[GGA-PBEsol] Cu2BeMgF8 (P-1, #2): polycrystalline transverse sound velocity = 3.042 km s⁻¹, Debye temperature from elastic constants = 465.6 K
[vdW-DF3-opt2] Ru3Ag2Cu2 (I4mm) (remark: doubtful: it includes the strain energy of another functional's geometry): E_f = 0.31 eV/atom
[GGA-PBEsol] Ga2Pd2RhIrHf2 (P-4m2, #115), on the lattice of Hf2IrRhCo2Ga2: reflectivity at 589 nm = 42.06 %, n at 589 nm = 2.537, imaginary refractive index (589 nm) = 2.237, n at 193 nm = 1.795, imaginary refractive index (193 nm) = 2.437
[r2SCAN+rVV10] C9H12N2O3 (P-1): E_f = -0.33 eV/atom
[r²SCAN] SnLa2S5 (Pbam, #55): rate of change of the top mode's frequency with pressure = 4.2 cm-1/GPa, Grüneisen parameter of the highest-frequency mode = 0.98, smallest Gruneisen parameter of phonon modes at 50 cm-1 and above = 0.7, bulk modulus of elasticity = 77 GPa
[r²SCAN] CrAl2 (Pnma) (remark: metallic, and in good metals electrons carry most of the heat): ratio of bulk modulus to shear modulus = 1.38, longitudinal sound velocity vL = 7.05 km s⁻¹, shear-wave speed cs = 4.28 km s⁻¹, mean sound speed = 4.73 km s⁻¹, Debye temperature (ΘD) = 574 K, theoretical minimum κL = 1.4 W/m-K
[r²SCAN] Ru3SmB2 (P6/mmm, #191): ωp = 4.48 eV, RMS Fermi velocity = 4.17 ×10⁵ m/s, figure of merit ρ0λ = 11.2 ×10⁻¹⁶ Ω m², ωp,min = 4.05 eV, largest intraband plasma frequency = 5.24 eV, product of bulk resistivity and mean free path (ρ0λ) along the optimal axis = 9.20 ×10⁻¹⁶ Ω m²
[r2SCAN+rVV10] AuNi3Ca2 (R-3m, #166): density of electronic states g(E) within roughly 0.2 eV on either side of the Fermi level = 0.805 states/eV per atom
[HSE] CdMg2Te3 (Cc, #9): clamped-ion dielectric permittivity ε(∞) = 5.54, RI = 2.35, birefringence magnitude = 0.005, normal-incidence reflectivity from ε∞ = 0.163, optical polarizability = 29.1 Å³ per formula unit
[HSE06+SOC] SnH5C2PO3 (Cc, #9), conduction electrons: thermopower S with 1e+18 carriers/cm³ at 600 K = -630 μV K⁻¹, thermopower S with 1e+19 carriers/cm³ at 600 K = -432 μV K⁻¹, thermopower S with 1e+20 carriers/cm³ at 600 K = -234 μV K⁻¹, thermopower S with 1e+21 carriers/cm³ at 600 K = -55 μV K⁻¹
[r2SCAN+rVV10] NaMgH3 (Pnma): magnetic moment = 0.00 Bohr magnetons per atom
[r²SCAN] RhNb2Ti3 (Cmmm, #65): G-modulus = 45.7 GPa, Young's modulus = 125 GPa, Poisson's ratio = 0.37, density = 7.32 g/cm3, bulk modulus under hydrostatic loading = 157 GPa, universal anisotropy factor AU = 0.28
[r²SCAN] D019 Co3Cr: elastic stiffness C11 = 345 GPa, elastic stiffness C12 = 121 GPa, elastic stiffness C13 = 55.4 GPa, elastic stiffness C33 = 363 GPa, elastic stiffness C44 = 106 GPa
[HSE] Li2CsBr3 (Immm, #71): calculated smallest direct gap = 5.61 eV, calculated band gap including spin-orbit coupling = 5.53 eV
[r²SCAN] In2La4O (I4/mmm, #139): optical absorption per unit volume of a small spherical particle in water between 400 and 700 nm = 24 μm²/μm³, optical absorption per unit volume of a small spherical particle in water between 700 and 1350 nm = 6.9 μm²/μm³
[r2SCAN+rVV10] La6CSe5 (C2/m): interband part of Im ε(ω) at a photon energy of 3 eV = 2.5, interband part of Im ε(ω) at a photon energy of 5 eV = 8.4
[r²SCAN] AlAg3Ca2Ge4 (P-4m2, #115): interband part of Im ε(ω) at a photon energy of 0.5 eV = 32, interband part of Im ε(ω) at a photon energy of 0.75 eV = 23, interband part of Im ε(ω) at a photon energy of 1 eV = 17, interband part of Im ε(ω) at a photon energy of 1.25 eV = 12, interband part of Im ε(ω) at a photon energy of 1.5 eV = 10, interband part of Im ε(ω) at a photon energy of 2 eV = 16
[r2SCAN+rVV10] TiTl2I4Br2 (C2/m, #12): E_f = -0.94 eV/atom
[r²SCAN] LaCo2Si (P63/mmc): real part of the dielectric function at 633 nm = -3.2, imaginary relative permittivity (2nk) at 633 nm = 18
[HISS] Ti3Sb (Pm-3m, #221): density of electronic states g(E) within roughly 0.2 eV on either side of the Fermi level = 0.789 states/eV per atom, Fermi-surface average of vF = 2.891 10⁵ m/s
[r2SCAN+rVV10] HgCdSnSe4 (I-4): volume = 28.2 Å³/atom
[r2SCAN with HSE06 band edges] lanthanum oxyorthosilicate (P2_1/c, #14), arsenic substituting for silicon, in the growth that favours it most: E_form at the VBM (q = +1) = -2.50 eV, E_form at the VBM (q = 0) = 1.51 eV, E_form at the VBM (q = -1) = 4.43 eV, E_form at the VBM (q = -2) = 9.69 eV, E_form at the VBM (q = -3) = 14.06 eV
[r²SCAN] CaLa2PtAl3Ge2 (Amm2): volume = 22.0 Å³/atom
[r2SCAN+rVV10+SOC] In4Pt4CdMg3 (P-43m, #215): density of electronic states g(E) within roughly 0.4 eV on either side of the Fermi level = 0.415 states/eV per atom, MgPtIn–CdPtIn mixing energy (F-43m endmembers as reference) = -1.758 meV per atom
[r²SCAN] alpha-hafnium oxide phosphate, at 600 K: frequency at which the normalised accumulated lattice thermal conductivity for 100 nm crystallites reaches 50% = 68 cm-1, frequency at which the normalised accumulated lattice thermal conductivity for 100 nm crystallites reaches 90% = 227 cm-1
[r2SCAN+rVV10 shifted to the HSE06 gap] IBrCl (P1, #1): calculated onset energy in excess of the band gap Eg = 0.01 eV, threshold energy for direct absorption of 10 per micrometer = 2.44 eV, 589 nm absorption coefficient due to k-conserving transitions = 0.00 per μm, maximum theoretical PV efficiency for a 0.5-micrometer-thick absorber (direct absorption only) = 14.3 %
[r²SCAN] CaIrO3F (Pc): E_f = -1.98 eV/atom
[r²SCAN] BaSrSn (Pnma): static relative permittivity = 26.8
[r²SCAN] magnesium boron nitride (P4/mmm, #123): lowest zone-centre optic mode frequency (negative when imaginary) = 152.7 cm-1, directionally averaged lattice thermal conductivity κL at 300 K = 17.11 W/m-K, in-plane (⊥ c) lattice thermal conductivity at 300 K = 19.39 W/m-K, κL along the c axis at 300 K = 12.55 W/m-K, Tr(κL)/3 at 300 K with zero isotopic mass variance = 17.63 W/m-K
[vdW-DF3-opt1] Sn4ZnAlIn4Mg2 (I222, #23) (remark: doubtful: it includes the strain energy of another functional's geometry): MgIn2ZnSn2–MgIn2AlSn2 mixing energy (Ibam endmembers as reference) = 1.700 meV per atom
[r2SCAN+rVV10] TiRb2IBr5 (I4mm, #107): elastic stiffness C11 = 30.4 GPa, elastic stiffness C12 = 6.0 GPa, elastic stiffness C13 = 12.7 GPa, elastic stiffness C33 = 23.7 GPa, elastic stiffness C44 = 11.5 GPa, elastic stiffness C66 = 4.8 GPa
[r2SCAN+rVV10] a-Ge50As17Se24Te9 (remark: a learned potential made the glass; this method failed its lab check; its conductivities tend to be low): thermal conductivity (Allen-Feldman, 100 K) = 0.181 W/m-K, thermal conductivity (Allen-Feldman, 150 K) = 0.194 W/m-K, thermal conductivity (Allen-Feldman, 200 K) = 0.200 W/m-K, thermal conductivity (Allen-Feldman, 250 K) = 0.203 W/m-K, thermal conductivity (Allen-Feldman, 400 K) = 0.206 W/m-K, thermal conductivity (Allen-Feldman, 500 K) = 0.207 W/m-K